## Ti3NiIr2ZnAl2 (Amm2)
r²SCAN results
wavelength at the reflectance minimum: 400 nm
R at the reflectance dip: 49 %

## Rh2HfAl (P4/mmm)
r²SCAN results
wavelength at the reflectance minimum: 520 nm
R at the reflectance dip: 37 %

## Zr2Ni2In (P4/mbm)
r²SCAN results
wavelength at the reflectance minimum: 480 nm
R at the reflectance dip: 50 %

## Zr2Pd2Bi (P4/mbm)
r²SCAN results
wavelength at the reflectance minimum: 630 nm
R at the reflectance dip: 54 %

## Y4NiRh2 (R-3m)
r²SCAN results
wavelength at the reflectance minimum: 470 nm
R at the reflectance dip: 37 %

## MgZr (P-3m1)
r²SCAN results
wavelength at the reflectance minimum: 510 nm
R at the reflectance dip: 57 %

## TaPdAl2 (P4/mmm)
r²SCAN results
wavelength at the reflectance minimum: 480 nm
R at the reflectance dip: 50 %

## Y2NiGa (P4/mmm)
r²SCAN results
wavelength at the reflectance minimum: 440 nm
R at the reflectance dip: 46 %

## Hf3Cu4Zn2 (C2/m)
r²SCAN results
wavelength at the reflectance minimum: 740 nm
R at the reflectance dip: 58 %

## SrPdBN (P4/nmm)
r²SCAN results
wavelength at the reflectance minimum: 470 nm
R at the reflectance dip: 30 %

## MoRu5Ga4 (P4/mmm)
r²SCAN results
wavelength at the reflectance minimum: 450 nm
R at the reflectance dip: 48 %

## Hf2CoRh (P4/mmm)
r²SCAN results
wavelength at the reflectance minimum: 470 nm
R at the reflectance dip: 39 %